According to r²SCAN, Zr8Co7Bi8 (space group Pm) has a net magnetic moment of 0.00 μB/atom.
At the r²SCAN level, SrLaPd4 (space group F-43m) shows an electrons per atom (filled shells, La 5d) of 2.2, a band centre from the Fermi level (filled shells, La 5d) of -2.61 eV, an electrons per atom (filled shells, La 4f) of 0.2, a band centre from the Fermi level (filled shells, La 4f) of -2.37 eV, an electrons per atom (filled shells, Pd 4d) of 9.4 and a band centre from the Fermi level (filled shells, Pd 4d) of -2.90 eV.
At the PBEsol level, CsSc9Se12 (space group P31m) shows a volume of 25.8 Å³/atom.
According to r²SCAN, Ca7H12Cl2 (space group P-6) (calculated at 300 K) has a frequency below which heat is carried (50%) of 98 cm-1 and a frequency below which heat is carried (90%) of 165 cm-1.